Simulation summary

tetragonal Sc2NbZn [P4/mmm], in the unit cell of Sc2ZrZn by DFT (PBEsol) => minimum optical phonon frequency ω_min at the Γ point (imaginary modes negative) 113.2 cm-1
tetragonal TaFePtPd [I-4m2], (001) plane strained biaxially by +2%, remaining dimensions unchanged by DFT (r2SCAN) => DOS within ~0.2 eV of E_F 0.767 states/eV per atom, average Fermi velocity 2.790 10⁵ m/s, near-E_F spin polarization -50.94 %, largest local magnetic moment (spin contribution) 2.718 μB, strain energy per atom 17.62 meV per atom, mean biaxial stress (tension positive) 8.833 GPa